DFT results

NbCuO3 [No. 14] was studied in DFT (r2SCAN) (remark: doubtful: two programs disagree under PBEsol), where its extinction coefficient κ (λ = 589 nm) equals 1.386.